First-principles data

## (105)-oriented YCo₂B₂ surface (space group I4/mmm), NSP calculation
DFT-r2SCAN results
work function: 3.30 eV

## BaSrAuGeSi₂ (space group Fmmm)
DFT-r2SCAN results
Fermi-level density of states: 0.13 per eV per atom

## V₆PtAl (space group Pm3̄)
AM05 results
ΔHf: -0.32 eV/atom

## MnSnTaS₆ (space group P3m1)
rVV10 results
DOS within ~0.2 eV of EF: 0.345 states/eV per atom
degree of spin polarisation around EF: -32.70 %
Hill-averaged shear modulus GH: 24.49 GPa
E_Hill: 61.47 GPa
c11: 135.9 GPa
c12: 32.97 GPa

## Na₄Sc₃UTe₈ (space group R3̄m)
r2SCAN+rVV10 results
average Bader charge of Na: 0.85 e
average Bader charge of Sc: 1.72 e
average Bader charge of U: 1.70 e
average Bader charge of Te: -1.28 e

## Cs₂PoBr₂Cl₄ (space group I4/mmm)
r2SCAN+rVV10 results
occupied Cl 3p band centre relative to the VBM: -1.77 eV

## CuGa(Te₀.₂₅S₀.₇₅)₂ (space group I4̄2d), disordered solid solution
DFT-HSE06 results
calculated band gap: 1.56 eV

## CuCoInO₄ (space group Cm)
r2SCAN+U results
maximum magnetic moment on an individual atom: 2.50 μ_B
volume magnetization μ0M: 0.00 T
lowest energy among non-FM spin configurations, referenced to FM: -47 meV per magnetic atom